Computed values

formula; space group; case; method; remark; result
InAl3PSb3; R3m; -; DFT (r2SCAN); -; lowest optical phonon at the zone centre (negative if imaginary) 42.37 cm⁻¹
orthorhombic perovskite yttrium indate; -; +1.6% biaxial strain parallel to (010), zero out-of-plane strain; DFT-PBEsol; -; "lowest optical phonon at the zone centre (negative if imaginary) -37.20 cm⁻¹; mean electronic relative permittivity 4.739; long-wavelength refractive index (mean over directions) 2.177"
trigonal Cd2Zn4S5Te; P3; -; DFT (r2SCAN); -; volume 23 Å³ per atom
MgF2 (110)/InGaO3 (0001) interface; -; -; r²SCAN+rVV10; -; "work of separation 0.49 J/m²; shortest distance across 1.96 Å; interface dipole 1.53 eV"
hexagonal Lu2Co3Ru; P63/mmc; double counting: fixed, kelvin: 600; PBEsol+DMFT at 600 K with a fixed double counting; -; magnetic ions' share of the states at the poorer edge of the gap by DMFT, taken as 0 if there is no gap or a wide band sets it 0.00 %
monoclinic U6O11; Cm; -; r²SCAN+U; -; "hole mass (along b) 7.5 m_e; hole mass (at 4° from a) 19 m_e"
tetragonal Mg5Ag4Al4; I4/m; -; DFT (r2SCAN); -; "field gradient Vzz (Ag) -1.48 ×10²¹ V/m²; field gradient's asymmetry (Ag) 0.32; field gradient Vzz (Al) 1.14 ×10²¹ V/m²; field gradient's asymmetry (Al) 0.22; quadrupole coupling size (Al) 4.02 MHz; highest NQR line (Al) 1.20 MHz"
monoclinic ordered AgInTe1.5Se0.5; C2; -; r²SCAN+rVV10; -; isochoric specific heat at 298 K 0.214 J/(g K)
hexagonal GaN (11-20)/BiTaO4 (010) interface; -; -; r²SCAN+rVV10; -; "work of separation 1.16 J/m²; shortest distance across 1.99 Å; interface dipole 2.13 eV"
gittinsite (CaZrSi2O7); -; aluminum dopant on a silicon site (Al_Si); r²SCAN with HSE06 band edges; -; emission width at 300 K (electron capture at charge 0) 0.71 eV
BiS2; P21; -; DFT (r2SCAN); signs depend on the cell's orientation; "second-harmonic coefficient (d22) 94.5 pm/V; second-harmonic coefficient (d23) 33.3 pm/V; second-harmonic coefficient (d16) 15.6 pm/V; second-harmonic coefficient (d14) 0.01 pm/V"
LiBeSb; P63mc; at 600 K; DFT (r2SCAN); -; "lattice thermal conductivity 3.8 W/(m K); isotopically pure lattice thermal conductivity 3.8 W/(m K); lattice thermal conductivity in 100 nm grains 3.0 W/(m K); lattice thermal diffusivity 1.6 mm²/s; isochoric heat capacity 2.35 MJ/(m³ K); heat capacity weighted anharmonic linewidth percent of frequency 6.4"
tetragonal BaAu2Se2; I41/amd; -; hybrid DFT (HSE06); -; calculated band gap 2.2 eV
stannite copper zinc tin selenide; -; copper vacancy (V_Cu), in the growth limit that most favours this defect; r²SCAN with HSE06 band edges; -; "formation energy with Fermi level at valence band top (charge 0) 0.68 eV; formation energy with Fermi level at valence band top (charge -1) 0.73 eV"
Y8PTe4Se3; R-3m; -; r²SCAN+rVV10; -; "unscreened plasma energy of free electrons 2.92 eV; least unscreened plasma energy over polarisations 2.16 eV; lowest plasmon 16.40 eV; plasmonic quality −ε1/ε2 at 633 nm 0.25; sunlight absorbed by an opaque piece 52 %; daylight through a 10 nm film 58 %"
cubic cobalt digermanide; Fm-3m; in the CoSi2 lattice; optB88-vdW; -; lowest optical phonon at the zone centre (negative if imaginary) 238.9 cm⁻¹